PBE+D3(BJ) run on Ti3SnN4Cl4 (Cmm2) finished: conventional cell volume (Z = 2) = 415.3 Å³
DFT (r2SCAN) run on YAgRb2F6 (P21/c) finished: conventional cell volume (20 atoms) = 370.2 Å³
PBEsol+D3 run on BiOF (R-3m) finished: unit cell volume (hexagonal axes, Z = 6) = 275.5 Å³, volume per atom = 15.31 Å³
DFT-PBEsol run on AlInO3 (R32) finished: unit cell volume (hexagonal axes, 30 atoms) = 317.7 Å³